First-principles data

formula  space group  system  functional  remark  result
(0001) AgBiS2 surface  #166  top layer a half layer of Ag, then S, from the bulk band edges  r²SCAN  -  surface ionization potential (IP) 4.54 eV
Pd2GeO6  -  N substituting for O (next to 2 Ge and 1 Pd) in a sheet, 1 in 30  HISS  doubtful  ionization potential (IP) 9.93 eV
Mg3BN3  P4/mmm  (110) surface, 10.9 Å film  mTASK  -  surface ionization potential (IP) 3.14 eV
(001) tetragonal trirutile CrTa2O6 surface  -  top layer a half layer of CrO2, then TaO2, from the bulk band edges  r²SCAN  -  surface ionization potential (IP) 4.42 eV
Bi2STeI2  -  neutral Bi vacancy (next to 3 I, 2 S and 1 Te) in a sheet, 36-atom cell  AM05  doubtful  ionization potential (IP) 5.39 eV
Ga2SeS  -  point defect S(Ga)^0 (next to 1 Ga, 2 S and 1 Se) in a sheet, 32-atom cell  HSE  doubtful  ionization potential (IP) 6.27 eV
UO2Cl  -  atomically thin sheet  TASK  -  ionization potential (IP) 5.90 eV
(01-18) HgCdSeS surface  #160  top layer CdS (out of HgCdSeS), then HgCdSeS, from the bulk band edges  HSE  -  surface ionization potential (IP) 6.09 eV